Calculated properties

crystal & symmetry & theory & remark & total spin moment [μB per formula unit] \\
\hline
LiLa2Ni4Ge3 & P-4m2 & DFT (r2SCAN) & - & 0.00 \\
rhombohedral CuS$_4$Ti$_2$ & - & DFT (r2SCAN) & - & 0.96 \\
AuCs$_2$F$_6$Pb & Fm$\bar{3}$m & DFT (r2SCAN) & - & 0.00 \\
SrPd2Al2 & P4/nmm & DFT (r2SCAN) & - & 0.00 \\
Al$_{15}$C$_8$W & P3m1 & DFT (r2SCAN) & - & 0.00 \\
Se$_2$Te$_2$VW & P3m1 & DFT (LDA) & another spin order may be lower & 0.78 \\
In$_5$MgPt$_3$Te & Fmm2 & DFT-PBEsol & - & 0.00 \\
CrNaO$_{12}$V$_4$ & P$\bar{1}$ & r²SCAN+U & - & 0.00 \\